{"formula": "Ca3 Cu2 Mg1", "sg": "#123", "case": "(100) in-plane biaxial strain of -1%", "xc": "r2SCAN", "density of states within about 0.2 eV of the Fermi level [states/eV per atom]": 0.785}
{"formula": "Al1 Ca1 Cu1 Pd1", "sg": "#160", "xc": "r2SCAN", "plasma frequency [eV]": 6.34, "rms Fermi velocity [×10⁵ m/s]": 7.88, "resistivity times mean free path [×10⁻¹⁶ Ω m²]": 10.6, "lowest plasma frequency [eV]": 3.95, "highest plasma frequency [eV]": 7.25, "resistivity times mean free path along best axis [×10⁻¹⁶ Ω m²]": 8.45}
{"formula": "C1 Cr2 N3 Zr2", "sg": "#44", "case": "FM", "xc": "vdW-DF-C09", "density of states within about 0.4 eV of the Fermi level [states/eV per atom]": 0.532, "spin polarisation near the Fermi level [%]": -0.79, "largest spin moment on one atom [μB]": 0.430}
{"formula": "Cr1 F6 In1 Sc1", "sg": "#5", "xc": "r²SCAN+U", "electron effective mass [m_e]": 8.60}